{"formula": "AuPdCa4", "sg": "P4/mmm, tetragonal", "xc": "DFT-r2SCAN", "energy above hull [meV/atom]": 55, "cohesive energy [eV/atom]": 3.18, "states at Fermi level [per eV per atom]": 0.42, "unenhanced Sommerfeld coefficient [mJ/(mol K²)]": 5.88, "density [g/cm³]": 4.29, "formation energy with spin-orbit coupling [eV/atom]": -0.550}
{"formula": "BaCu2Zn2", "sg": "C2/c", "xc": "DFT-r2SCAN", "energy above hull [meV/atom]": 50, "cohesive energy [eV/atom]": 2.67, "states at Fermi level [per eV per atom]": 0.49, "unenhanced Sommerfeld coefficient [mJ/(mol K²)]": 5.75, "density [g/cm³]": 6.18}